When the (001) surface of Cd3ZnTe4 (I-42m) (ending in half a plane of Cd over 2 Te) is calculated with r2SCAN+rVV10, the vertical relaxation of surface cadmium (negative towards the centre of the slab) is -1.46 angstrom.
When the (10-1) surface of tokyoite (Ba2MnV2O8(OH)) (terminated by 2 O (out of BaO2), with Ba (out of BaO2) and 2 V beneath) is calculated with r2SCAN+U, the vertical relaxation of surface oxygen (negative towards the centre of the slab) is -0.11 angstrom.
We ran r²SCAN on the (010) surface of CaS3O10 (P21/c) (ending in O (out of SO) over O, O, S (out of SO) and SO) and found that its vertical relaxation of surface oxygen (negative towards the centre of the slab) is 0.05 angstrom.
We ran r²SCAN on the (111) surface of La3InB (Pm-3m) (ending in half a plane of B over La3In) and found that its vertical relaxation of surface boron (negative towards the centre of the slab) is -0.29 angstrom.
We ran r²SCAN on the (001) surface of V2Si (vanadium silicide) (Pnma, no. 62) (V-terminated, with Si beneath) and found that its vertical relaxation of surface vanadium (negative towards the centre of the slab) is -0.42 angstrom.
We ran r²SCAN on the (01-12) surface of K3Mn2O8 (potassium manganese oxide) (R-3m, no. 166) (O-terminated, with K beneath) and found that its vertical relaxation of surface oxygen (negative towards the centre of the slab) is 0.15 angstrom.
When the (100) surface of Ta6SnSb (Pm-3) (ending in half a plane of Ta2Sb over Ta) is calculated with r²SCAN, the vertical relaxation of surface tantalum (negative towards the centre of the slab) is -0.32 angstrom and the vertical relaxation of surface antimony (negative towards the centre of the slab) is -0.01 angstrom.
When the (10-11) surface of AuAlS2 (gold aluminum sulfide) (P63/mmc, no. 194) (terminated by half a plane of Al, with S beneath) is calculated with r²SCAN, the vertical relaxation of surface aluminum (negative towards the centre of the slab) is -0.96 angstrom.
When the (20-1) surface of Co3Si4 (cobalt silicide) (C2/m, no. 12) (Si-terminated, with Si and Co beneath) is calculated with r²SCAN, the vertical relaxation of surface silicon (negative towards the centre of the slab) is -0.44 angstrom.
When the (100) surface of hafnon (HfSiO4) (O-terminated, with HfSiO2 beneath) is calculated with r²SCAN, the vertical relaxation of surface oxygen (negative towards the centre of the slab) is -0.05 angstrom.
When the (131) surface of ScNiSi3 (scandium nickel silicide) (Cmmm, no. 65) (NiSi3-terminated, with 2 Sc beneath) is calculated with r²SCAN, the vertical relaxation of surface nickel (negative towards the centre of the slab) is -0.22 angstrom.
When the (001) surface of V2P4S13 (P-1, no. 2) (S-terminated, with S beneath) is calculated with r2SCAN+rVV10, the vertical relaxation of surface sulfur (negative towards the centre of the slab) is -0.57 angstrom.
We ran r²SCAN on the (100) surface of cubic Laves phase TbAl2 (terminated by half a plane of Tb, with 2 Al beneath) and found that its vertical relaxation of surface terbium (negative towards the centre of the slab) is -0.07 angstrom.
When the (100) surface of C15 ScIr2 (Fd-3m, no. 227) (terminated by half a plane of Sc, with 2 Ir beneath) is calculated with r²SCAN, the vertical relaxation of surface scandium (negative towards the centre of the slab) is -0.34 angstrom.
When the (10-10) surface of Ti2CS (P63/mmc) (ending in S (out of Ti2S) over 2 Ti (out of Ti2S) and 2 C) is calculated with r²SCAN, the vertical relaxation of surface sulfur (negative towards the centre of the slab) is 0.07 angstrom.
When the (110) surface of Y3Cu3Sb4 (yttrium copper antimonide) (I-43d, no. 220) (terminated by half a plane of Sb, with YCu beneath) is calculated with r²SCAN, the vertical relaxation of surface antimony (negative towards the centre of the slab) is -0.05 angstrom.
We ran r²SCAN on the (101) surface of YCuOTe (P4/nmm, no. 129) (Te-terminated, with CuO beneath) and found that its vertical relaxation of surface tellurium (negative towards the centre of the slab) is 0.18 angstrom.
When the (001) surface of Ba2TiS4 (barium titanium sulfide) (P21/m, no. 11) (Ba-terminated, with S beneath) is calculated with r2SCAN+rVV10, the vertical relaxation of surface barium (negative towards the centre of the slab) is -0.34 angstrom.
We ran r2SCAN+rVV10 on the (011) surface of NaAlI4 (sodium aluminum iodide) (Pnma, no. 62) (I-terminated, with I and I beneath) and found that its vertical relaxation of surface iodine (negative towards the centre of the slab) is -0.13 angstrom.